Simulation summary

Task: estimate the r2SCAN+D4 result for tetragonal SiS2 (I-42d, no. 122).
Answer: magnetic moment 0.00 μB per formula unit

Q: What does r2SCAN give for orthoferrite YFeO3?
A: The magnetic moment is 0.00 μB per formula unit.

Task: estimate the PBEsol result for CeNiBi (F-43m).
Answer: magnetic moment 0.88 μB per formula unit

Q: What does MS2 give for K2CuFeF6 (P4/mmm, no. 123) (remark: another spin order may be lower)?
A: The magnetic moment is 1.63 μB per formula unit.